At the r2SCAN level, LiBaAgS2 (space group P42/mmc) shows a total spin moment of 0.00 μB per formula unit.
According to r2SCAN+rVV10, Ag6Au2Te3S (space group Imm2) has a magnetic moment of 0.00 μB/formula unit.
According to r2SCAN, K2Zn(CN)4 (space group Fd-3m) has a magnetic moment of 0.00 μB/formula unit.
According to r2SCAN, CeUNi2Al (space group Cmmm) (remark: the magnetic order is undecided) has a total spin moment per formula unit of 2.31 μB.
According to r2SCAN, BaSr10Ca2 (space group Fmmm) has a net moment per formula unit of 0.00 μB.
According to HSE06, Ba24W7TeO48 (space group Fm-3m) has a total magnetic moment of 0.00 μB per formula unit.
At the r2SCANh level, K2CdSnTeSeS2 (space group P1) shows a magnetic moment of 0.00 μB per formula unit.
According to r2SCAN+rVV10, NbVO4 (space group I41) has a net moment m per formula unit of 2.00 μ_B.
According to r2SCAN, YPtIn (space group P-62m) has a total magnetic moment of 0.00 μB per formula unit.
According to r2SCAN, Ti8Al4CN3 (space group P-3m1) has a total spin moment per formula unit of 0.00 μB.
According to r2SCANh, Ge5Si (space group Pbam) has a magnetic moment of 0.00 μB per formula unit.
According to r2SCAN, Au3PSe4 (space group P-3m1) has a magnetic moment of 0.00 μB per formula unit.